Computed values

tetragonal carborundum (SiC) (space group No. 136); HSE12; electron band mass: 0.35 m0; vs expt.: SiC (α, wurtzite, P63mc): electron mass = 0.6 m_e
cubic Cd₃BeS₄ (space group No. 215), cadmium monovacancy; HSE06; charge-state transition level (2+/1-) referenced to the VBM: 1.08 eV; charge-state transition level (2+/1-) under the CBM: 1.68 eV; charge-state transition level (1-/2-) referenced to the VBM: 1.10 eV; charge-state transition level (1-/2-) under the CBM: 1.66 eV
rhombohedral InAl₃P₂As₂ (space group No. 160), +2% biaxial strain in the (0001) plane; r²SCAN+D3(BJ)-ATM; calculated lowest direct bandgap: 1.979 eV
CaRuO3 (space group Pnma); r²SCAN; shear elastic modulus: 83 GPa; E: 219 GPa
KCo(HCO2)3 (space group C2/c); r²SCAN+U; bulk modulus B0: 29 GPa
cubic silver(I) hexafluoroantimonate (AgSbF₆) (space group No. 206), sulfur on the fluorine site, in the growth that favours it most; r²SCAN with HSE06 band edges (remark: further charges may be stable); E_form at the VBM (q = 0): 1.53 eV; E_form at the VBM (q = -1): 3.79 eV
Mg2ZnAs2 (space group P3m1); r²SCAN+rVV10; theoretical density: 4.42 g/cc; energy relative to competing phases: 5 meV atom⁻¹; cohesive energy Ec: 2.89 eV/atom
monoclinic Ca₂P₂S₆ (space group No. 14); HSE06; calculated min. direct gap: 4.28 eV
rhombohedral La₂Pd₆P(0001) surface (space group No. 166), 17.0 Å film; r²SCAN+SOC; surface formation energy: 1.0 J m⁻²
orthorhombic Sr₃CuFe₂O₈ (space group No. 25), at 300 K; r²SCAN+U; frequency below which phonons contribute 50% of κL in 100 nm grains: 199 cm^-1; frequency below which phonons contribute 90% of κL in 100 nm grains: 430 cm^-1
CoPO4 (space group Pca21); r²SCAN+U; energy above the convex hull: 71 meV atom⁻¹; theoretical density: 2.80 g/cc
tetragonal Sc₅Ag₄Zn(001) surface (space group No. 123), Sc termination above Zn; r²SCAN; work function Φ: 3.2 eV